Calculated properties

PBEsol predicts that HfPd<sub>3</sub> in R-3m has a volume of the unit cell (hexagonal axes, Z = 9) of 557.6 Å³ and a volume per atom of 15.49 Å³.
r2SCAN predicts that SnZn<sub>3</sub>SSe<sub>3</sub> in P3m1 has a conventional cell volume (8 atoms) of 198.6 Å³ and a volume per atom of 24.83 Å³.
PBE+U predicts that Li2FeS2O8 in P21/c has a volume of the conventional unit cell of 320.1 Å³ and a number of formula units Z of 2.
PET-MAD-S 1.6 (machine-learned potential) predicts that Zr<sub>4</sub>ZnGa in P4/mcc has a volume of the unit cell of 243.9 Å³ and a number of atoms in the cell of 12.
LDA gives ZnAu<sub>3</sub> in Pm-3m a unit cell volume of 63.60 Å³ and a number of atoms in the cell of 4.
PBE0 predicts that In<sub>2</sub>BP<sub>3</sub>O<sub>12</sub> in P6<sub>3</sub>/m has a unit cell volume (Z = 2) of 461.2 Å³.
PBEsol predicts that defect chalcopyrite CdAl2S4 in I-4 has a cell volume (14 atoms) of 309.4 Å³.
r²SCAN+D3(BJ) gives LuZrTi<sub>2</sub>P<sub>2</sub> in I4mm a conventional cell volume of 201.2 Å³, a number of formula units Z of 2 and a volume per atom of 16.76 Å³.